[r2SCAN+rVV10] CdMoN2 (space group P63mc): volume = 12 Å³/atom
[DFT-r2SCAN] NdRh6Ge4 (space group P-6m2), at 8 GPa: volume = 15 Å³/atom